DFT results

crystal; space group; theory; result
MgHgS2; Pmc21; TASK; calculated direct band gap 2.413 eV
Mg4GaBi2; P1; r2SCAN; "Ga 4s contribution to N(EF) in states per eV per Ga atom 0.014; Ga 4p contribution to N(EF) in states per eV per Ga atom 0.32; Bi 6s contribution to N(EF) in states per eV per Bi atom 0.009; Bi 6p contribution to N(EF) in states per eV per Bi atom 0.26"
CaY3Ir; P21/m, #11; r2SCAN; formation energy per atom -0.43 eV per atom
Sr2Ag4ZnIn3; P-4m2; r2SCAN; "mean net atomic charge of Sr from Bader analysis 1.42 e; mean net atomic charge of Ag from Bader analysis -0.67 e; mean net atomic charge of Zn from Bader analysis -0.02 e; mean net atomic charge of In from Bader analysis -0.05 e"